Computed values

| Compound | Space group | Case | Method | Remark | Result |
|---|---|---|---|---|---|
| trigonal Ga3 Ir2 Ni1 | P-3m1, #164 | - | r2SCAN | - | cell volume per atom 13.4 Å³/atom |
| tetragonal Cl3 Nb1 O1 | P-42<sub>1</sub>m, #113 | - | r2SCAN+rVV10 | - | K<sub>0</sub> 18 GPa |
| Hg3Zn4Te7 | Cm | - | PBEsol | doubtful: the gap is so narrow that the bands may be inverted | average electron effective mass 0.02 mₑ |
| trigonal Bi2 Ca3 | P-3m1, #164 | - | r2SCAN+rVV10 | - | Ca–Bi nearest-neighbor distance 3.13 angstrom |
| rhombohedral Cd3 Se1 Te3 Zn1 | R3m, #160 | - | PET-OMAD-S (machine-learned potential) | - | lowest zone-centre optic mode frequency (negative when imaginary) 24.26 1/cm; average lattice thermal conductivity at 300 K 3.801 W/mK; in-plane (⊥ c) lattice thermal conductivity at 300 K 4.225 W/mK; lattice thermal conductivity κ<sub>L</sub> along c at 300 K 2.953 W/mK; orientation-averaged phonon thermal conductivity at 300 K for isotopically pure material 3.853 W/mK |
| orthorhombic Ca3 In2 P4 | Pnnm, #58 | - | r2SCAN | - | valence-band separation E<sub>v1</sub> − E<sub>v2</sub> 0.08 eV |
| monoclinic Bi1 Ir2 P2 Sb1 | P2<sub>1</sub>, #4 | - | PET-OMat-S (machine-learned potential) | - | E<sub>form</sub> -0.46 eV/atom |
| Ir2CuAl6 | P-3m1 | - | rVV10 | - | near-Fermi-level density of states (DOS, window half-width ≈ 0.2 eV) 0.444 states/eV per atom |
| orthorhombic Al1 S1 | Imm2, #44 | - | r2SCAN + spin-orbit coupling | - | hole-band spin splitting 23 meV; magnitude of the conduction-band spin splitting 5 meV |
| monoclinic C<sub>3</sub>H<sub>3</sub>CsN<sub>2</sub>O<sub>3</sub>S | P2<sub>1</sub>/c, #14 | - | r2SCAN+rVV10 | - | modulus of elasticity in shear 8.8 GPa; Young's modulus 22.9 GPa; negative ratio of transverse to axial strain 0.31; ρ 2.76 g/cm3; bulk modulus 19.0 GPa; universal elastic anisotropy index 1.3 |
| tetragonal Cd2 O1 S1 | I-42d, #122 | - | HSE06 | - | theoretical E<sub>g</sub>^dir 1.32 eV; ρ 5.58 g/cm3; decomposition energy (negative if stable) 46 meV atom⁻¹ |
| tetragonal Hg1 Mg1 P4 Sn2 | I-4, #82 | - | HSE06 | - | theoretical E<sub>g</sub>^dir 1.35 eV; theoretical electronic band gap E<sub>g</sub> with SOC included 1.32 eV; theoretical spin-orbit-corrected direct band-gap energy 1.32 eV |
| Nb<sub>3</sub>Te(111)/Cu<sub>2</sub>MgSiS<sub>4</sub>(010) interface | - | - | r2SCAN+rVV10 | this method failed a lab check: work of separation | work of separation per unit area 2.07 J m-2 |
| orthorhombic Ca1 Ge2 Ir1 | Cmcm, #63 | - | r2SCAN | - | modulus of elasticity in shear 22.8 GPa; Young's modulus 63.4 GPa; negative ratio of transverse to axial strain 0.39; ρ 7.84 g/cm3; bulk modulus 91.3 GPa |
| Ba3In9Sn2 | Immm | - | r2SCAN | - | barium 5d density of states at the Fermi energy per eV per barium atom 0.42; indium 5s density of states at the Fermi energy per eV per indium atom 0.079; indium 5p density of states at the Fermi energy per eV per indium atom 0.31; tin 5s density of states at the Fermi energy per eV per tin atom 0.073; tin 5p density of states at the Fermi energy per eV per tin atom 0.37 |
| orthorhombic Nb2 Pd1 Si2 | Immm, #71 | uniaxially strained by +1.5% along [100], zero transverse strain | r2SCAN+rVV10 | - | near-Fermi-level density of states (DOS, window half-width ≈ 0.2 eV) 0.302 states/eV per atom; E<sub>strained</sub> − E<sub>unstrained</sub> 3.456 meV atom⁻¹; uniaxial stress σ (positive in tension) 4.842 GPa |